Task: estimate the r2SCAN+rVV10 result for MnTaS4 (P2/m).
Answer: field gradient Vzz (Mn) 2.69 ×10²¹ V/m², field gradient's asymmetry (Mn) 0.05, quadrupole coupling size (Mn) 21.4 MHz, highest NQR line (Mn) 6.43 MHz, field gradient Vzz (Ta) 14.9 ×10²¹ V/m² and field gradient's asymmetry (Ta) 0.85

Task: estimate the r2SCAN meta-GGA result for Tl3Ca2HgF9 (P-3m1).
Answer: field gradient Vzz (Ca) -0.25 ×10²¹ V/m², field gradient's asymmetry (Ca) 0.00, quadrupole coupling size (Ca) 0.251 MHz and highest NQR line (Ca) 0.054 MHz